When BaBiO3 (C2/m) is measured, the electronic permittivity is 5.7. We ran r2SCAN on monoclinic BaBiO3 (space group C2/m) and found that its average high-frequency dielectric constant ε∞ is 8.43.